crystal  space group  theory  result
CsHgCo2Br8  R-3  r2SCAN+U+rVV10  cell volume (hexagonal axes) 1101 Å³; number of atoms in the cell 36
NiPtS2  Pmna  r2SCAN+rVV10  cell volume 135.4 Å³; number of atoms in the cell 8
Ag2HgGeSe2Te2  Fmm2  SG4  cell volume (Z = 4) 910.9 Å³
cadmium tin oxide CdSn$_3$O$_4$  Amm2  vdW-DF2  cell volume (Z = 2) 336.2 Å³
RbBaSiO3(OH)  P21  r2SCAN  cell volume 253.4 Å³; number of atoms in the cell 16
AuCrTe2  P-3m1  PET-OMat-S (machine-learned potential)  cell volume (4 atoms) 94.84 Å³
AlRu2B2  P4/mbm  HSE03  cell volume (Z = 2) 101.1 Å³
Sn$_3$Hf$_3$C$_4$Ge$_2$  Pmm2  r2SCAN  cell volume 233.0 Å³; number of formula units Z 1
LiYOS  P4/nmm  PBEsol  cell volume 121.8 Å³; number of atoms in the cell 8
ordered Ga$_{0.5}$Al$_{0.5}$P  Pmn2$_1$  MACE-MPA-0+D3(BJ) (machine-learned potential)  cell volume (8 atoms) 161.8 Å³; volume per atom 20.22 Å³
Li$_2$C$_6$(CO$_3$)  P321  r2SCAN+rVV10  cell volume (12 atoms) 109.4 Å³; volume per atom 9.120 Å³
ordered CdS$_{0.875}$Se$_{0.125}$  P2/m  vdW-DF-cx  cell volume (16 atoms) 323.5 Å³
Rb2AgLuF6  Fm-3m  r2SCAN  cell volume (40 atoms) 736.4 Å³; volume per atom 18.41 Å³
vacancy-ordered double perovskite cesium tellurium iodide  -  PBE  cell volume 1760 Å³; number of formula units Z 4
hemimorphite (Zn$_4$Si$_2$O$_7$(OH)$_2$·H$_2$O)  -  MS2  cell volume (Z = 2) 459.6 Å³
SrPrInSnO$_6$  Pc  r2SCAN  cell volume 272.0 Å³; number of atoms in the cell 20